First-principles data

With r2SCAN meta-GGA, we obtain for Pd12Al3Sb (space group P4/mmm) a Drude plasma energy ħΩ_p of 3.53 eV, an rms Fermi velocity ⟨v_F²⟩^(1/2) of 3.26 ×10⁵ m/s, a ρ0 × λ of 15.7 ×10⁻¹⁶ Ω m², a plasma frequency along the direction where it is lowest of 3.08 eV, a Drude plasma energy (maximum over directions) of 3.73 eV and a resistivity–mean free path product along the best axis of 14.5 ×10⁻¹⁶ Ω m².
With r2SCAN meta-GGA, we obtain for La3Ni2Cu2Si4 (space group Immm) a Drude plasma energy ħΩ_p of 3.20 eV, an rms Fermi velocity ⟨v_F²⟩^(1/2) of 3.36 ×10⁵ m/s, a ρ0 × λ of 17.4 ×10⁻¹⁶ Ω m², a plasma frequency along the direction where it is lowest of 2.56 eV, a Drude plasma energy (maximum over directions) of 3.69 eV and a resistivity–mean free path product along the best axis of 13.5 ×10⁻¹⁶ Ω m².
With r2SCAN meta-GGA, we obtain for CaPdGa2 (space group Cmcm) a Drude plasma energy ħΩ_p of 5.29 eV, an rms Fermi velocity ⟨v_F²⟩^(1/2) of 6.97 ×10⁵ m/s, a ρ0 × λ of 13.1 ×10⁻¹⁶ Ω m², a plasma frequency along the direction where it is lowest of 4.59 eV, a Drude plasma energy (maximum over directions) of 5.79 eV and a resistivity–mean free path product along the best axis of 11.8 ×10⁻¹⁶ Ω m².
Calculations on Zr₂GaSn (space group P2₁/m, No. 11) with r2SCAN meta-GGA yield a Drude plasma energy ħΩ_p of 3.40 eV, an rms Fermi velocity ⟨v_F²⟩^(1/2) of 4.70 ×10⁵ m/s, a ρ0 × λ of 20.5 ×10⁻¹⁶ Ω m², a plasma frequency along the direction where it is lowest of 2.46 eV, a Drude plasma energy (maximum over directions) of 4.49 eV and a resistivity–mean free path product along the best axis of 11.8 ×10⁻¹⁶ Ω m².
Calculations on TiIrGa₂ (space group Cmcm, No. 63) with r2SCAN meta-GGA yield a Drude plasma energy ħΩ_p of 3.94 eV, an rms Fermi velocity ⟨v_F²⟩^(1/2) of 4.74 ×10⁵ m/s, a ρ0 × λ of 16.2 ×10⁻¹⁶ Ω m², a plasma frequency along the direction where it is lowest of 2.88 eV, a Drude plasma energy (maximum over directions) of 4.81 eV and a resistivity–mean free path product along the best axis of 10.8 ×10⁻¹⁶ Ω m².
With r2SCAN meta-GGA, we obtain for NaPtPb₂ (space group Cmcm, No. 63) a Drude plasma energy ħΩ_p of 4.33 eV, an rms Fermi velocity ⟨v_F²⟩^(1/2) of 7.29 ×10⁵ m/s, a ρ0 × λ of 20.3 ×10⁻¹⁶ Ω m², a plasma frequency along the direction where it is lowest of 4.09 eV, a Drude plasma energy (maximum over directions) of 4.73 eV and a resistivity–mean free path product along the best axis of 16.7 ×10⁻¹⁶ Ω m².
With r2SCAN meta-GGA, we obtain for ScPdAgGa (space group F-43m, No. 216) a Drude plasma energy ħΩ_p of 4.99 eV, an rms Fermi velocity ⟨v_F²⟩^(1/2) of 5.73 ×10⁵ m/s and a ρ0 × λ of 11.9 ×10⁻¹⁶ Ω m².
Calculations on BaSrIrSi (space group R3m, No. 160) with r2SCAN+rVV10 yield a Drude plasma energy ħΩ_p of 3.48 eV, an rms Fermi velocity ⟨v_F²⟩^(1/2) of 4.22 ×10⁵ m/s, a ρ0 × λ of 18.4 ×10⁻¹⁶ Ω m², a plasma frequency along the direction where it is lowest of 1.42 eV, a Drude plasma energy (maximum over directions) of 4.15 eV and a resistivity–mean free path product along the best axis of 13.3 ×10⁻¹⁶ Ω m².
Calculations on MgIrGa (space group I212121) with r2SCAN meta-GGA yield a Drude plasma energy ħΩ_p of 3.79 eV, an rms Fermi velocity ⟨v_F²⟩^(1/2) of 5.72 ×10⁵ m/s, a ρ0 × λ of 21.6 ×10⁻¹⁶ Ω m², a plasma frequency along the direction where it is lowest of 2.95 eV, a Drude plasma energy (maximum over directions) of 4.46 eV and a resistivity–mean free path product along the best axis of 15.6 ×10⁻¹⁶ Ω m².
With r2SCAN+rVV10, we obtain for Sr2CuZrSe5 (space group Cmc21) a Drude plasma energy ħΩ_p of 1.68 eV, an rms Fermi velocity ⟨v_F²⟩^(1/2) of 2.65 ×10⁵ m/s, a ρ0 × λ of 48.1 ×10⁻¹⁶ Ω m², a plasma frequency along the direction where it is lowest of 0.69 eV, a Drude plasma energy (maximum over directions) of 2.36 eV and a resistivity–mean free path product along the best axis of 25.9 ×10⁻¹⁶ Ω m².
Calculations on DyPt2In (space group P63/mmc) with r2SCAN meta-GGA yield a Drude plasma energy ħΩ_p of 4.87 eV, an rms Fermi velocity ⟨v_F²⟩^(1/2) of 5.86 ×10⁵ m/s, a ρ0 × λ of 13.6 ×10⁻¹⁶ Ω m², a plasma frequency along the direction where it is lowest of 4.45 eV, a Drude plasma energy (maximum over directions) of 5.06 eV and a resistivity–mean free path product along the best axis of 12.6 ×10⁻¹⁶ Ω m².
With r2SCAN meta-GGA, we obtain for Zr₂FeCo₃ (space group P6₃/mmc, No. 194) a Drude plasma energy ħΩ_p of 1.76 eV, an rms Fermi velocity ⟨v_F²⟩^(1/2) of 1.48 ×10⁵ m/s, a ρ0 × λ of 26.2 ×10⁻¹⁶ Ω m², a plasma frequency along the direction where it is lowest of 1.60 eV, a Drude plasma energy (maximum over directions) of 2.04 eV and a resistivity–mean free path product along the best axis of 21.1 ×10⁻¹⁶ Ω m².
Calculations on ScFeP (space group P21/m) with r2SCAN meta-GGA yield a Drude plasma energy ħΩ_p of 1.53 eV, an rms Fermi velocity ⟨v_F²⟩^(1/2) of 2.03 ×10⁵ m/s, a ρ0 × λ of 47.1 ×10⁻¹⁶ Ω m², a plasma frequency along the direction where it is lowest of 1.29 eV, a Drude plasma energy (maximum over directions) of 1.67 eV and a resistivity–mean free path product along the best axis of 41.1 ×10⁻¹⁶ Ω m².
Calculations on Y₂Cr₄Si₃C₃ (space group C2/c, No. 15) with r2SCAN meta-GGA yield a Drude plasma energy ħΩ_p of 1.36 eV, an rms Fermi velocity ⟨v_F²⟩^(1/2) of 2.32 ×10⁵ m/s, a ρ0 × λ of 69.0 ×10⁻¹⁶ Ω m², a plasma frequency along the direction where it is lowest of 0.92 eV, a Drude plasma energy (maximum over directions) of 1.66 eV and a resistivity–mean free path product along the best axis of 49.9 ×10⁻¹⁶ Ω m².
With r2SCAN meta-GGA, we obtain for Y₂Pt₃GaSn₄ (space group P-4m2, No. 115) a Drude plasma energy ħΩ_p of 3.98 eV, an rms Fermi velocity ⟨v_F²⟩^(1/2) of 7.27 ×10⁵ m/s, a ρ0 × λ of 24.2 ×10⁻¹⁶ Ω m², a plasma frequency along the direction where it is lowest of 2.36 eV, a Drude plasma energy (maximum over directions) of 4.58 eV and a resistivity–mean free path product along the best axis of 19.3 ×10⁻¹⁶ Ω m².
With r2SCAN meta-GGA, we obtain for Sr₂Pt₅Au₅ (space group Pmmm, No. 47) a Drude plasma energy ħΩ_p of 4.11 eV, an rms Fermi velocity ⟨v_F²⟩^(1/2) of 6.07 ×10⁵ m/s, a ρ0 × λ of 18.9 ×10⁻¹⁶ Ω m², a plasma frequency along the direction where it is lowest of 3.48 eV, a Drude plasma energy (maximum over directions) of 4.86 eV and a resistivity–mean free path product along the best axis of 15.4 ×10⁻¹⁶ Ω m².
Calculations on full-Heusler Ru₂CrAl with r2SCAN meta-GGA yield a Drude plasma energy ħΩ_p of 2.59 eV, an rms Fermi velocity ⟨v_F²⟩^(1/2) of 2.24 ×10⁵ m/s and a ρ0 × λ of 18.4 ×10⁻¹⁶ Ω m².
Calculations on Pd₂CuZn₃Ga₃ (space group P-62m, No. 189) with r2SCAN meta-GGA yield a Drude plasma energy ħΩ_p of 5.87 eV, an rms Fermi velocity ⟨v_F²⟩^(1/2) of 9.18 ×10⁵ m/s, a ρ0 × λ of 15.1 ×10⁻¹⁶ Ω m², a plasma frequency along the direction where it is lowest of 5.02 eV, a Drude plasma energy (maximum over directions) of 6.25 eV and a resistivity–mean free path product along the best axis of 14.0 ×10⁻¹⁶ Ω m².
With r2SCAN meta-GGA, we obtain for CrMn₂Pt (space group P4/mmm, No. 123) a Drude plasma energy ħΩ_p of 4.46 eV, an rms Fermi velocity ⟨v_F²⟩^(1/2) of 5.70 ×10⁵ m/s, a ρ0 × λ of 15.0 ×10⁻¹⁶ Ω m², a plasma frequency along the direction where it is lowest of 3.81 eV, a Drude plasma energy (maximum over directions) of 5.54 eV and a resistivity–mean free path product along the best axis of 10.1 ×10⁻¹⁶ Ω m².
With r2SCAN meta-GGA, we obtain for La₄MgGa₃ (space group P4/mmm, No. 123) a Drude plasma energy ħΩ_p of 2.28 eV, an rms Fermi velocity ⟨v_F²⟩^(1/2) of 2.56 ×10⁵ m/s, a ρ0 × λ of 27.5 ×10⁻¹⁶ Ω m², a plasma frequency along the direction where it is lowest of 2.10 eV, a Drude plasma energy (maximum over directions) of 2.60 eV and a resistivity–mean free path product along the best axis of 22.1 ×10⁻¹⁶ Ω m².
Calculations on Y₂CrC₂ (space group C2/m, No. 12) with r2SCAN meta-GGA yield a Drude plasma energy ħΩ_p of 1.74 eV, an rms Fermi velocity ⟨v_F²⟩^(1/2) of 2.08 ×10⁵ m/s, a ρ0 × λ of 36.9 ×10⁻¹⁶ Ω m², a plasma frequency along the direction where it is lowest of 1.31 eV, a Drude plasma energy (maximum over directions) of 2.20 eV and a resistivity–mean free path product along the best axis of 23.5 ×10⁻¹⁶ Ω m².
Calculations on WMo (space group P4/nmm, No. 129) with r2SCAN meta-GGA yield a Drude plasma energy ħΩ_p of 7.40 eV, an rms Fermi velocity ⟨v_F²⟩^(1/2) of 8.83 ×10⁵ m/s, a ρ0 × λ of 8.58 ×10⁻¹⁶ Ω m², a plasma frequency along the direction where it is lowest of 7.39 eV, a Drude plasma energy (maximum over directions) of 7.42 eV and a resistivity–mean free path product along the best axis of 8.29 ×10⁻¹⁶ Ω m².
With r2SCAN meta-GGA, we obtain for Zr₅Co₄Pt (space group P4/mmm, No. 123) a Drude plasma energy ħΩ_p of 3.62 eV, an rms Fermi velocity ⟨v_F²⟩^(1/2) of 3.31 ×10⁵ m/s, a ρ0 × λ of 13.9 ×10⁻¹⁶ Ω m², a plasma frequency along the direction where it is lowest of 2.04 eV, a Drude plasma energy (maximum over directions) of 4.19 eV and a resistivity–mean free path product along the best axis of 10.4 ×10⁻¹⁶ Ω m².
Calculations on Ca₂Ir₂Al (space group Immm, No. 71) with r2SCAN meta-GGA yield a Drude plasma energy ħΩ_p of 4.11 eV, an rms Fermi velocity ⟨v_F²⟩^(1/2) of 6.50 ×10⁵ m/s, a ρ0 × λ of 20.1 ×10⁻¹⁶ Ω m², a plasma frequency along the direction where it is lowest of 2.82 eV, a Drude plasma energy (maximum over directions) of 4.70 eV and a resistivity–mean free path product along the best axis of 16.7 ×10⁻¹⁶ Ω m².
With r2SCAN+rVV10, we obtain for Ba₅P₅Br₃ (space group C2/m, No. 12) a Drude plasma energy ħΩ_p of 1.32 eV, an rms Fermi velocity ⟨v_F²⟩^(1/2) of 4.08 ×10⁵ m/s, a ρ0 × λ of 117 ×10⁻¹⁶ Ω m², a plasma frequency along the direction where it is lowest of 0.05 eV, a Drude plasma energy (maximum over directions) of 2.19 eV and a resistivity–mean free path product along the best axis of 42.6 ×10⁻¹⁶ Ω m².